Computed values

## SnIn3Sr3 (space group C2/m), Sn-119 Mossbauer data
r2SCAN results
isomer shift against CaSnO3 or SnO2 (Sn): 2.01 mm/s
quadrupole splitting (Sn): 0.37 mm/s
field gradient Vzz (Sn): -4.41 ×10²¹ V/m²
field gradient's asymmetry (Sn): 0.23

## Y3PtAl3Sn2 (space group P-62m), 119Sn Mössbauer spectrum
r2SCAN results
isomer shift against CaSnO3 or SnO2 (Sn): 1.76 mm/s
quadrupole splitting (Sn): 1.36 mm/s
field gradient Vzz (Sn): -16.5 ×10²¹ V/m²
field gradient's asymmetry (Sn): 0.00

## Sc10Sn3Bi3 (space group P-62m), 119Sn Mössbauer spectrum
r2SCAN results
isomer shift against CaSnO3 or SnO2 (Sn): 1.78 mm/s
quadrupole splitting (Sn): -0.93 mm/s
field gradient Vzz (Sn): 10.9 ×10²¹ V/m²
field gradient's asymmetry (Sn): 0.41

## Sn3Ru2CoSc3 (space group P-62m), Sn-119 Mossbauer data
r2SCAN results
isomer shift against CaSnO3 or SnO2 (Sn): 1.67 mm/s
quadrupole splitting (Sn): -1.07 mm/s
field gradient Vzz (Sn): 12.8 ×10²¹ V/m²
field gradient's asymmetry (Sn): 0.16

## Sn2CoMg6 (space group P-62m), Sn-119 Mossbauer data
r2SCAN results
isomer shift against CaSnO3 or SnO2 (Sn): 2.14 mm/s
quadrupole splitting (Sn): -1.79 mm/s
field gradient Vzz (Sn): 21.6 ×10²¹ V/m²
field gradient's asymmetry (Sn): 0.00

## SnIn2MnCl6 (space group R-3), Sn-119 Mossbauer data
r2SCAN+rVV10 results
isomer shift against CaSnO3 or SnO2 (Sn): 4.34 mm/s
quadrupole splitting (Sn): -0.30 mm/s
field gradient Vzz (Sn): 3.65 ×10²¹ V/m²
field gradient's asymmetry (Sn): 0.05

## SnAg5Se6 (space group C2/m), Sn-119 Mossbauer data
r2SCAN results
isomer shift against CaSnO3 or SnO2 (Sn): 1.72 mm/s
quadrupole splitting (Sn): -0.56 mm/s
field gradient Vzz (Sn): 6.69 ×10²¹ V/m²
field gradient's asymmetry (Sn): 0.05

## SnMgBaSb2 (space group Cmc21), Sn-119 Mossbauer data
r2SCAN+rVV10 results
isomer shift against CaSnO3 or SnO2 (Sn): 3.07 mm/s
quadrupole splitting (Sn): 0.70 mm/s
field gradient Vzz (Sn): -8.43 ×10²¹ V/m²
field gradient's asymmetry (Sn): 0.15

## CuScSnS3 (space group Pnma), 119Sn Mössbauer spectrum
r2SCAN results
isomer shift against CaSnO3 or SnO2 (Sn): 3.50 mm/s
quadrupole splitting (Sn): 1.18 mm/s
field gradient Vzz (Sn): -12.8 ×10²¹ V/m²
field gradient's asymmetry (Sn): 0.86

## SnInCl3 (space group R3c), Sn-119 Mossbauer data
r2SCAN+rVV10 results
isomer shift against CaSnO3 or SnO2 (Sn): 3.80 mm/s
quadrupole splitting (Sn): 1.05 mm/s
field gradient Vzz (Sn): -12.7 ×10²¹ V/m²
field gradient's asymmetry (Sn): 0.00

## SnLaO (space group P4/nmm), Sn-119 Mossbauer data
r2SCAN results
isomer shift against CaSnO3 or SnO2 (Sn): 2.29 mm/s
quadrupole splitting (Sn): 1.97 mm/s
field gradient Vzz (Sn): -23.7 ×10²¹ V/m²
field gradient's asymmetry (Sn): 0.00

## SnAu2Ca2 (space group C2/c), Sn-119 Mossbauer data
r2SCAN results
isomer shift against CaSnO3 or SnO2 (Sn): 1.81 mm/s
quadrupole splitting (Sn): -0.36 mm/s
field gradient Vzz (Sn): 4.34 ×10²¹ V/m²
field gradient's asymmetry (Sn): 0.03

## Li2SrSnS4 (space group I-42m), 119Sn Mössbauer spectrum
r2SCAN results
isomer shift against CaSnO3 or SnO2 (Sn): 1.29 mm/s
quadrupole splitting (Sn): -0.04 mm/s
field gradient Vzz (Sn): 0.54 ×10²¹ V/m²
field gradient's asymmetry (Sn): 0.00

## SnGe4O9 (space group C2), Sn-119 Mossbauer data
r2SCAN results
isomer shift against CaSnO3 or SnO2 (Sn): 4.08 mm/s
quadrupole splitting (Sn): 1.38 mm/s
field gradient Vzz (Sn): -16.2 ×10²¹ V/m²
field gradient's asymmetry (Sn): 0.38

## Sn2Al3AgSc3 (space group P-62m), Sn-119 Mossbauer data
r2SCAN results
isomer shift against CaSnO3 or SnO2 (Sn): 1.72 mm/s
quadrupole splitting (Sn): 0.86 mm/s
field gradient Vzz (Sn): -10.4 ×10²¹ V/m²
field gradient's asymmetry (Sn): 0.00

## Ca2Ni4Ga3Sn (space group P-4m2), 119Sn Mössbauer spectrum
r2SCAN results
isomer shift against CaSnO3 or SnO2 (Sn): 1.71 mm/s
quadrupole splitting (Sn): 0.77 mm/s
field gradient Vzz (Sn): -9.33 ×10²¹ V/m²
field gradient's asymmetry (Sn): 0.00